First-principles data

## tetragonal aluminum tin telluride Al₂SnTe (I4̄2d)
HSE06 hybrid DFT results
net moment: 0.00 μB/formula unit

## monoclinic calcium rhenium nitride CaReN₃ (C2/c)
r2SCAN meta-GGA results
magnetic moment: 0.00 μB per formula unit

## rhombohedral Hg₃FeO₂F₆ (R3̄m)
r2SCAN+U+rVV10 results
total magnetic moment: 5.71 μB/formula unit

## monoclinic lutetium magnesium tantalum nitride LuMg₂TaN₄ (P2/c)
r2SCAN meta-GGA results
magnetic moment: 0.00 μB per formula unit